Task: estimate the PBEsol, at 300 K with vibrations, on the crystal relaxed again in that result for fluorite-type strontium fluoride.
Answer: volume of the conventional unit cell (Z = 4) 195.0 Å³

Q: What does PBEsol give for WTi2Pt in #123?
A: The cell volume V (4 atoms) is 60.68 Å³ and the volume per atom is 15.17 Å³.

Q: What does r2SCAN give for CaScZnGa in #216?
A: The unit cell volume (Z = 4) is 336.7 Å³.

Task: estimate the PBEsol result for Li2TaNbO6 in #123.
Answer: unit cell volume 121.2 Å³ and number of formula units Z 1

Q: What does PBE+D3(BJ) give for Hf2VSe3Te3 in P3m1?
A: The unit cell volume (Z = 1) is 223.1 Å³.

Task: estimate the r2SCAN+U+rVV10 result for Rb3Mn2Br2Cl5 in #139.
Answer: volume of the conventional unit cell (Z = 2) 681.1 Å³ and volume per atom 28.38 Å³

Q: What does PBE give for NiPt2Zn in #123?
A: The unit cell volume is 55.96 Å³ and the number of atoms in the cell is 4.

Q: What does SevenNet-0 (machine-learned potential) give for C54 TiGe2 in Fddd?
A: The volume of the unit cell is 387.8 Å³ and the number of formula units Z is 8.

Q: What does BLYP give for LaPtCu2 in R3m?
A: The unit cell volume (hexagonal axes) is 252.4 Å³ and the number of formula units Z is 3.

Q: What does LDA give for CaTe2O5 in #14?
A: The volume of the unit cell (32 atoms) is 502.4 Å³.

Q: What does PBEsol give for HgZnSeTe in #156?
A: The volume of the unit cell is 113.5 Å³ and the number of formula units Z is 1.

Task: estimate the r2SCAN+rVV10 result for KCu2NbSe4 in Ama2.
Answer: unit cell volume 808.6 Å³ and number of formula units Z 4

Q: What does r2SCAN give for CaCuAl4 in #63?
A: The unit cell volume is 428.9 Å³ and the number of atoms in the cell is 24.

Q: What does PET-OMat-S (machine-learned potential) give for EuAl3Ga in #107?
A: The volume of the conventional unit cell is 207.7 Å³ and the number of formula units Z is 2.

Q: What does PBE give for ordered In0.75Al0.25N in #160?
A: The cell volume (hexagonal axes) is 350.7 Å³ and the number of atoms in the cell is 24.

Task: estimate the r2SCAN result for Rh12TiAl3 in Fmm2.
Answer: unit cell volume 884.4 Å³ and number of formula units Z 4